| Crystal | Space group | Theory | Elastic tensor component C$_{44}$ [GPa] | Elastic tensor component C$_{55}$ [GPa] | Elastic tensor component C$_{66}$ [GPa] | Elastic tensor component C$_{15}$ [GPa] | Elastic tensor component C$_{25}$ [GPa] | Elastic tensor component C$_{35}$ [GPa] |
|---|---|---|---|---|---|---|---|---|
| BiScS3 | P21/m | r2SCAN+rVV10 | 21.8 | 12.3 | 28.8 | 2.3 | 3.2 | 26.9 |